compound  symmetry  system  functional  remark  result  measured
BiBr3  C2/m  +1% biaxial strain in the (001) plane  r²SCAN+rVV10  -  frequency of the lowest Γ-point optical mode (negative values denote imaginary frequencies) 33.09 cm-1  -
Cu1 Sc1 Se3 Sr1  P2_1/m, no. 11  -  DFT-r2SCAN  -  Bader volume averaged over Sr sites 19.2 Å3; Bader volume averaged over Cu sites 13.5 Å3; Bader volume averaged over Sc sites 10.8 Å3; Bader volume averaged over Se sites 32.6 Å3  -
Bi1 F6 Ru1  R-3, no. 148  titanium on the ruthenium site, 1 in 4  DFT-r2SCAN  -  substitution energy -7.3 eV  -
La3 O7 W1  P2_1/m, no. 11  (12-1) surface plane, O termination above O and O, from the bulk band edges  DFT-HSE06  -  surface ionization potential 3.7 eV  -
La1 Si3 Ta1  P6_3/mmc, no. 194  -  PET-OMAD-S (machine-learned potential)  -  formation enthalpy -0.6 eV/atom  -
Ga1 La1 O5 Ti1  C2/c, no. 15  electrons  r²SCAN with spin–orbit coupling  -  Seebeck coefficient (1e+18 cm⁻³ doping, 300 K) -595 μV/K; Seebeck coefficient (1e+19 cm⁻³ doping, 300 K) -400 μV/K; Seebeck coefficient (1e+20 cm⁻³ doping, 300 K) -227 μV/K; Seebeck coefficient (1e+21 cm⁻³ doping, 300 K) -132 μV/K  -
Rb1 Rh1 Te2  R-3m, no. 166  on the lattice of KRhTe2  DFT-HSE06  -  computed VBM–CBM gap 1.1 eV  -
C7H9ClN4O4S  P-1, no. 2  -  r²SCAN+rVV10  -  rigidity modulus 6.0 GPa; tensile modulus 16.1 GPa; Poisson coefficient 0.35; density 1.78 g/cm³; inverse volume compressibility 16.1 GPa; universal elastic anisotropy (AU) 4.8  -
Hf1 Pd1 Sb1  Pnma, no. 62  -  DFT-r2SCAN  -  ε1 at 633 nm 4.9; imaginary permittivity ε″ at 633 nm 18  -
Cu1 Ga1 V2  Ama2, no. 40  -  DFT-r2SCAN  -  formation enthalpy 0.0 eV/atom  -
CuZr  Pm-3m  -  TPSS  doubtful: it includes the strain energy of another functional's geometry  formation enthalpy -0.1 eV/atom  -
Np2 O8 Pb1  C2/m, no. 12  -  DFT-r2SCAN  -  electron effective mass m* 27.00 m_e  -
Ca1 Co1 Ni1 Si2  I-4m2, no. 119  -  DFT-r2SCAN  -  V/N 15 A^3/atom  -
Hg1 Mg2 Te3  Cc, no. 9  lithium on the mercury site, in the growth that favours it most  r²SCAN+rVV10 with HSE06 band edges  -  formation energy (charge +1, Fermi level at VBM) 1.45 eV; formation energy (charge 0, Fermi level at VBM) 1.20 eV; formation energy (charge -1, Fermi level at VBM) 1.27 eV  -
In2O3 (indium oxide)  Pbcn, no. 60  electrons  HSE06 with spin–orbit coupling  -  Seebeck coefficient (1e+18 cm⁻³ doping, 900 K) -429 μV/K; Seebeck coefficient (1e+19 cm⁻³ doping, 900 K) -236 μV/K; Seebeck coefficient (1e+20 cm⁻³ doping, 900 K) -84 μV/K  -
La1 Mg4 Si2  P4_2/mnm, no. 136  -  DFT-r2SCAN  -  wavelength of the reflectance dip 480 nm; dip reflectance 50 %  -
C20H22F6S2Sb  P-1  121Sb Mössbauer spectrum  r²SCAN+rVV10  -  δIS (Sb, rel. to InSb) 9.89 mm/s; Sb quadrupole coupling constant -0.42 mm/s; electric field gradient (EFG) Vzz at antimony nuclei 0.95 ×10²¹ V/m²; Sb-site field-gradient asymmetry parameter 0.86  -
α-magnesium orthosilicate  -  -  DFT-r2SCAN  -  computed VBM–CBM gap 5.7 eV  band gap 8.8 eV (forsterite, olivine, approximate)
La3W2N6  I4/mmm  (101) surface, 7.8 Å film  r²SCAN+SOC  -  vacuum work function 2.8 eV  -
CaPbCu2F8  I-4  -  DFT-r2SCAN  -  valence-band effective DOS at 300 K 5.1e+20 per cm³; energy offset ΔE to the next same-spin valence band 0.20 eV; energy distance to the opposite-spin VBM 0.24 eV  -
InP3 (indium triphosphide)  R-3m, no. 166  -  HSE06 with spin–orbit coupling  -  intrinsic a-axis conductivity per unit relaxation time (σa/τ) at T = 300 K 46 ×10¹⁸ per Ω m s; intrinsic a-axis conductivity per unit relaxation time (σa/τ) at T = 600 K 48 ×10¹⁸ per Ω m s; intrinsic a-axis conductivity per unit relaxation time (σa/τ) at T = 900 K 52 ×10¹⁸ per Ω m s; intrinsic electrical conductivity in the c direction divided by the relaxation time at 300 K 58 ×10¹⁸ per Ω m s; intrinsic electrical conductivity in the c direction divided by the relaxation time at 600 K 58 ×10¹⁸ per Ω m s; intrinsic electrical conductivity in the c direction divided by the relaxation time at 900 K 59 ×10¹⁸ per Ω m s  -
Pt1 Zn2 Zr1  Cmcm, no. 63  -  SOGGA  -  formation enthalpy -0.6 eV/atom  -
Hf1 Ni4 Sn1  F-43m, no. 216  -  DFT-r2SCAN  -  slope of ln(magnetic moment) vs. ln(volume) 4.15; inverse volume compressibility 188 GPa  -
Fe2 O9 Pt1 Sr3  P-3m1, no. 164  -  r²SCAN+U  -  slope of ln(magnetic moment) vs. ln(volume) 0.46; inverse volume compressibility 157 GPa  -